Simulation summary

* MgPt3O6 (space group Cmmm), Be dopant on a Mg site (Be_Mg), on 1 of 4 sublattice sites: r²SCAN energy of substitution 2.28 eV
* Sc6IrTe2 (space group P31m), Se dopant on a Te site (Se_Te), on 1 of 12 sublattice sites: PET-OMat-S (machine-learned potential) energy of substitution -0.35 eV
* CaHf4S8 (space group R-3m), Mo substituting for Hf (site 1 of 2), 1 in 8: GGA-PBEsol energy of substitution 2.99 eV
* orthorhombic CuGeO3, P dopant on a Ge site (P_Ge), on 1 of 6 sublattice sites: rVV10 (remark: not the ground state) energy of substitution -1.59 eV
* Cd2Hg2Se3Te (space group P1), Ga substituting for Hg (next to 2 Se and 2 Te), 1 in 8: HSE energy of substitution 0.03 eV
* BeZn3O4 (space group Pmn21), In substituting for Zn (site 1 of 2), 1 in 12: GGA-PBEsol energy of substitution 1.27 eV
* MgCu2Zn4 (space group I4/mmm), In dopant on a Mg site (In_Mg), on 1 of 4 sublattice sites: PET-OMat-S (machine-learned potential) energy of substitution 0.77 eV
* TeO3 (space group R-3c), Y dopant on a Te site (Y_Te), on 1 of 8 sublattice sites: HSE (remark: doubtful: it includes the strain energy of another functional's geometry) energy of substitution 0.53 eV
* SrMgAl4 (space group P-3m1), Ag dopant on a Mg site (Ag_Mg), on 1 of 9 sublattice sites: HSE energy of substitution 0.41 eV
* Ga8Te4SeS3 (space group Pm), Br substituting for Te (site 4 of 4), 1 in 8: r2SCAN+D3(BJ) energy of substitution 0.49 eV
* Ti3Sn (space group Pm-3m), Mn dopant on a Ti site (Mn_Ti), on 1 of 24 sublattice sites: r²SCAN (remark: doubtful: the cells may be in different spin or electronic states, so their differences needn't come from the stated change) energy of substitution -0.19 eV
* BaLaAl2O6 (space group Fm-3m), K substituting for La, 1 in 4: optB86b-vdW (remark: doubtful: it includes the strain energy of another functional's geometry) energy of substitution 7.79 eV
* Cd7S2Se3Te2 (space group Cm), As dopant on a Te site (As_Te) (site 2 of 2), on 1 of 6 sublattice sites: GGA-PBEsol (remark: doubtful: it includes the strain energy of another functional's geometry) energy of substitution 1.10 eV
* wurtzite-stannite Cu2HgSiS4, Au dopant on a Si site (Au_Si), on 1 of 4 sublattice sites: MACE-MPA-0 (machine-learned potential) energy of substitution 2.94 eV
* Sr2HgP2 (space group Cmc21), As dopant on a P site (As_P) (8-fold site), on 1 of 12 sublattice sites: PBEsol+D3 (remark: doubtful: it includes the strain energy of another functional's geometry) energy of substitution -0.13 eV
* V2Al3 (space group P4/m), Cd dopant on an Al site (Cd_Al) (next to 6 Al and 6 V), on 1 of 18 sublattice sites: HSE energy of substitution 1.23 eV